Calculated properties

PBEsol gives LiNa2AgO2 in I4/mmm a cell volume V of 176.2 Å³ and a number of atoms in the cell of 12.
PET-OMat-S (machine-learned potential) gives Ti3MoNi2 in P4/mmm a cell volume V of 86.22 Å³ and a number of formula units Z of 1.
r2SCAN-L gives alpha-BeCl2 a volume of the unit cell of 274.8 Å³ and a number of formula units Z of 4.
MEAM (force field) predicts that CrFe2Co2Ni7 in P-4m2 has a volume of the conventional unit cell (12 atoms) of 134.5 Å³ and a volume per atom of 11.21 Å³.
PBEsol gives ZrS2 in P42/nmc a conventional cell volume (Z = 2) of 120.2 Å³.
LDA gives IrPd2NiSi4 in Pm a cell volume (8 atoms) of 108.6 Å³.
r2SCAN gives CaNi5 in P6/mmm a cell volume of 80.34 Å³, a number of formula units Z of 1 and a volume per atom of 13.39 Å³.
HSE06 gives Ag2HgSiSSe3 in Cm a cell volume V (16 atoms) of 401.7 Å³.
r2SCAN+rVV10 predicts that Mn3Sb4(N2H4)2(OH)2S8 in P-1 has a volume of the conventional unit cell of 458.5 Å³, a number of formula units Z of 1 and a volume per atom of 14.79 Å³.
optB88-vdW predicts that ZrRuNiZn in F-43m has a volume of the conventional unit cell of 239.3 Å³ and a number of formula units Z of 4.
r2SCAN gives AgAuIn4 in Amm2 a cell volume V (Z = 8) of 1109 Å³ and a volume per atom of 23.10 Å³.
r2SCAN predicts that Ti8Sb in I4/mmm has a unit-cell volume of 317.0 Å³, a number of formula units Z of 2 and a volume per atom of 17.61 Å³.
PET-OMat-S (machine-learned potential) predicts that Zn5SSe4 in R3m has a cell volume (hexagonal axes) of 687.6 Å³ and a number of formula units Z of 3.
r2SCAN gives SnSe3 in P4/nmm (remark: doubtful: it relaxed to a cell whose proportions differ from the given one's by over 8%) a cell volume of 210.6 Å³ and a number of atoms in the cell of 8.
r2SCAN predicts that Nb3B3C in Cmcm has a volume of the unit cell of 293.4 Å³ and a number of formula units Z of 4.
WC gives wurtzite CdSe in P63mc a cell volume V (Z = 2) of 112.4 Å³.
PBE gives CsKPdBr4 in Pmmm a unit cell volume of 283.0 Å³ and a number of atoms in the cell of 7.
CHGNet 0.3.0 (machine-learned potential) gives Pt4AgTiCu4 in Pmmm a volume of the unit cell (10 atoms) of 144.5 Å³.
PET-MAD-S 1.6 (machine-learned potential) predicts that BaAgBiSe3 in P21/m has a cell volume of 351.6 Å³, a number of atoms in the cell of 12 and a volume per atom of 29.30 Å³.
PET-OMAD-S (machine-learned potential) predicts that AlSn in P-6m2 has a volume of the unit cell of 48.66 Å³ and a number of atoms in the cell of 2.
HSE12s predicts that Pu2O2S in P-3m1 has a cell volume of 91.61 Å³ and a number of formula units Z of 1.
r2SCAN gives SrSiF6 in R-3m a volume of the conventional unit cell (hexagonal axes) of 279.4 Å³ and a number of formula units Z of 3.
PBEsol gives TiSe in P63/mmc a unit cell volume of 65.94 Å³, a number of formula units Z of 2 and a volume per atom of 16.49 Å³.
PW91 gives Pd2AlSi2 in P-3m1 a volume of the conventional unit cell of 80.16 Å³, a number of atoms in the cell of 5 and a volume per atom of 16.03 Å³.
HSE06 predicts that Cs3RbSe2 in P-4m2 has a unit cell volume of 292.7 Å³ and a number of formula units Z of 1.
r2SCAN predicts that HfZr3Pt2 in P4mm has a unit cell volume of 118.6 Å³ and a number of formula units Z of 1.
r2SCAN gives Mg3Ni in Pnma a unit cell volume of 294.7 Å³ and a number of atoms in the cell of 16.
r2SCAN gives Sc5Sn3 in P63/mcm a unit cell volume (Z = 2) of 374.6 Å³ and a volume per atom of 23.41 Å³.
PBE predicts that 3C-SiC has a cell volume (Z = 4) of 83.99 Å³ and a volume per atom of 10.50 Å³.
rev-vdW-DF2 gives KTl2SbO6 in C2/m a unit cell volume of 368.4 Å³ and a number of atoms in the cell of 20.
PW91 predicts that Rb4AgCl5 in Immm has a unit-cell volume of 653.6 Å³, a number of atoms in the cell of 20 and a volume per atom of 32.68 Å³.
PBEsol gives Ir2Pt7 in P-31m a volume of the conventional unit cell (Z = 1) of 133.3 Å³.